First-principles data

According to r2SCAN+SOC, Cd2Pb3S3Se2 in R-3m, rhombohedral (remark: doubtful) has an electron effective mass of 0.25 m₀.
According to TASK, CaZnO2 in Cmcm, orthorhombic has an electron effective mass of 0.43 m₀.
According to r²SCAN, AgPtScO4 in Imma, orthorhombic has an electron effective mass of 0.87 m₀.
According to r2SCAN+rVV10, C19H17NO3 in P-1, triclinic has an electron effective mass of 39.00 m₀.